* hexagonal Hf2Ge [P-62m], point defect H_{i}^{×}, Ge-rich limit, 27-atom supercell: r2SCAN+SOC (remark: doubtful: it includes the strain energy of another functional's geometry) ΔE_f -0.6 eV
* InGa2AlSb4 [I-42m], neutral In-on-Al antisite, 32-atom cell, from the pure elements: HSE06 (remark: doubtful: it includes the strain energy of another functional's geometry) ΔE_f 0.2 eV